{"formula": "tetragonal MgZn2SSe2", "sg": "I-4m2", "xc": "GLLB-SC", "mean electron effective mass [electron masses]": 0.18}
{"formula": "hexagonal RbScTe2", "sg": "P63/mmc", "xc": "GGA-PBEsol", "bulk modulus [GPa]": 32}
{"formula": "tetragonal ScPt2In", "sg": "P4/mmm", "xc": "r²SCAN", "quadrupole coupling size (In) [MHz]": 112, "highest NQR line (In) [MHz]": 18.7}
{"formula": "trigonal Cu2Pt(NH3)2(CN)6", "sg": "P-3m1", "xc": "r2SCAN+rVV10", "volume [Å³ per atom]": 13}
{"formula": "trigonal ordered MoS0.75Se0.25Te", "sg": "P3m1", "case": "+1.6% biaxial strain in (0001), no Poisson relaxation", "xc": "r2SCAN+rVV10", "energy relative to the unstrained cell [meV/atom]": 6.926, "mean in-plane stress, positive in tension [GPa]": 3.039}
{"formula": "CaNi5Si2", "sg": "Immm", "xc": "r²SCAN", "interband ε2 (0.5 eV)": 74, "interband ε2 (0.75 eV)": 56, "interband ε2 (1 eV)": 42, "interband ε2 (1.25 eV)": 31, "interband ε2 (1.5 eV)": 26, "interband ε2 (2 eV)": 17}
{"formula": "Pm-3m NbIr3 (100)/P4/nmm WO3 (001) stack", "xc": "r2SCAN+rVV10", "shortest distance across [Å]": 2.17, "interface dipole [eV]": -0.921}
{"formula": "silicon-III", "case": "shear strain of +1.8% between the [001] and [110] directions", "xc": "r²SCAN", "energy relative to the unstrained cell [meV/atom]": 1.331, "shear stress [GPa]": 1.323}
{"formula": "orthorhombic CaFe3O5", "sg": "Cmcm", "xc": "r2SCAN+U", "rms displacement along one axis at 0 K (Ca) [Å]": 0.047, "rms displacement along one axis at 0 K (Fe) [Å]": 0.040, "rms displacement along one axis at 0 K (O) [Å]": 0.055}
{"formula": "Cu3Au-type Ni3In", "case": "+2% strain along [110], no Poisson relaxation", "xc": "LDA", "net magnetic moment [μB per atom]": 0.2}
{"formula": "monoclinic Cs3Rb2NpS6", "sg": "C2/m", "xc": "HSE", "calculated least direct gap [eV]": 1.88, "calculated band gap with spin-orbit coupling [eV]": 1.51, "calculated least direct gap with spin-orbit coupling [eV]": 1.53}
{"formula": "tetragonal Ba4BiAsO", "sg": "I4mm", "xc": "r2SCAN+rVV10", "rms displacement along one axis at 298 K (Ba) [Å]": 0.136, "rms displacement along one axis at 298 K (Bi) [Å]": 0.113, "rms displacement along one axis at 298 K (As) [Å]": 0.118, "rms displacement along one axis at 298 K (O) [Å]": 0.112}
{"formula": "tetragonal ScAsS", "sg": "P4/nmm", "xc": "r²SCAN", "states at the Fermi level [per eV per atom]": 0.076}
{"formula": "tetragonal RuNiAgAl2", "sg": "I4mm", "case": "+2.25% biaxial strain in (001), no Poisson relaxation", "xc": "r²SCAN", "energy relative to the unstrained cell [meV/atom]": 15.54, "mean in-plane stress, positive in tension [GPa]": 7.754}
{"formula": "monoclinic CsCuInCl6", "sg": "C2", "xc": "r2SCAN+rVV10 shifted to the HSE06 gap", "refractive index at long wavelengths": 1.68, "electronic permittivity": 2.84, "refractive index at 589 nm": 1.72, "birefringence at long wavelengths": 0.090, "birefringence at 589 nm": 0.110, "Abbe number": 27}
{"formula": "4H-germanium", "case": "conduction-band electrons", "xc": "r2SCAN + spin-orbit coupling", "remark": "The undoped crystal's own electrons and holes change the coefficient by 10 μV/K or more up to 10¹⁹ per cm³ at 600 K and up to 10¹⁹ at 900 K, and the second set's often at heavier doping and lower temperature too. Those values hang on the gap, and on giving electrons and holes the same relaxation time. r2SCAN usually makes a gap too narrow", "Seebeck coefficient at 900 K (doping 1e+18 per cm³) [μV/K]": -193, "Seebeck coefficient at 900 K (doping 1e+19 per cm³) [μV/K]": -262, "Seebeck coefficient at 900 K (doping 1e+20 per cm³) [μV/K]": -229, "Seebeck coefficient at 900 K (doping 1e+21 per cm³) [μV/K]": -105}
{"formula": "monoclinic C10H9ClN2O4", "sg": "Pc", "xc": "r2SCAN+rVV10", "nearest neighbours (H–N) [Å]": 1.03, "nearest neighbours (C–H) [Å]": 1.08, "nearest neighbours (C–N) [Å]": 1.33, "nearest neighbours (O–Cl) [Å]": 1.45}
{"formula": "Mg0.714Zn0.286V2O6", "sg": "C2/m", "case": "random solid solution", "xc": "HSE", "gaps to the conduction edge at other points (zone-boundary point k = (0.5, 0.5, 0)) [eV]": 4.08, "gaps to the conduction edge at other points (near k = (0.47, 0.36, 0.34)) [eV]": 4.09, "gaps to the conduction edge at other points (zone-boundary point k = (0, 0, 0.5)) [eV]": 4.18, "gaps to the conduction edge at other points (near k = (0.83, 0, −0.24)) [eV]": 4.38}
{"formula": "2H-tin disulfide", "case": "interstitial Sn", "xc": "r2SCAN+rVV10 with HSE06 band edges", "remark": "further charges may be stable", "emission width at 300 K (electron capture at charge +3) [eV]": 0.25}
{"formula": "orthorhombic ordered VW0.5Mo0.5S4", "sg": "Imm2", "xc": "PBEsol+DMFT", "largest lasting moment of a d shell in the paramagnet [μB]": 0.470, "largest instantaneous moment of a d shell [μB]": 1.811, "mass enhancement of the quasiparticles": 1.457}
{"formula": "cubic hafnium pyrovanadate", "sg": "Pa-3", "xc": "r²SCAN", "bulk over shear modulus": 2.30, "longitudinal sound speed [km/s]": 5.77, "transverse sound speed [km/s]": 3.02, "mean sound speed [km/s]": 3.38, "Debye temperature [K]": 388, "minimum lattice thermal conductivity [W/(m K)]": 0.98}
{"formula": "orthorhombic La4PdGe", "sg": "Pmmn", "xc": "r²SCAN", "plasma frequency [eV]": 2.72, "rms Fermi velocity [×10⁵ m/s]": 2.89, "resistivity times mean free path [×10⁻¹⁶ Ω m²]": 20.8, "lowest plasma frequency [eV]": 2.31, "highest plasma frequency [eV]": 3.02, "resistivity times mean free path along best axis [×10⁻¹⁶ Ω m²]": 17.2}
{"formula": "triclinic GaPSe3S", "sg": "P1", "case": "T = 600 K", "xc": "r2SCAN+rVV10", "lattice thermal conductivity [W/(m K)]": 2.1, "isotopically pure lattice thermal conductivity [W/(m K)]": 2.1, "lattice thermal conductivity in 100 nm grains [W/(m K)]": 1.5, "lattice thermal diffusivity [mm²/s]": 1.3, "isochoric heat capacity [MJ/(m³ K)]": 1.62, "heat capacity weighted anharmonic linewidth percent of frequency": 2.5}
{"formula": "trigonal Sm2O2(CN2)", "sg": "P-3m1", "xc": "r²SCAN", "electronic permittivity": 3.90, "ionic permittivity": 7.12, "refractive index": 1.97, "birefringence": 0.282, "reflectance below the gap": 0.107, "electronic polarisability [Å³ per formula unit]": 12.3}